DFT results

Task: estimate the MACE-MPA-0 (machine-learned potential) result for Cu2PtSc2 (space group I4/mmm, No. 139).
Answer: bulk modulus 113 GPa

Q: What does r2SCAN give for Lu2BaF8 (space group C2/m, No. 12)?
A: The hole effective mass at 8° from [10−1] is 3.2 mₑ, the effective mass of holes in the b direction is 7.0 mₑ and the valence-band hole effective mass at an angle of 21° to the reciprocal axis c* is 14 mₑ.